Calculated properties

According to GW (G0W0@PBE), wurtzite MgTe has a computed direct band gap of 3.713 eV. As measured, MgTe (P63mc) has a band gap of 3.49 eV (β, wurtzite, direct).
According to PBE0, alpha-CdIn2Se4 (uniaxial strain ε = -2.4% along [100]) has a computed direct band gap of 2.467 eV. When unstrained CdIn2Se4 (α, P-42m) is measured, the smallest direct gap is 1.64 eV (optical absorption).
According to DFT-PBEsol, Rb6ClBr5 (C2/m) (biaxially strained by -0.5% in the (100) plane) has a computed direct band gap of 4.175 eV.
According to DFT (LDA), the InGaAlP3 (010) surface (Cm) (thickness t = 3.9 Å) has a computed direct band gap of 2.035 eV.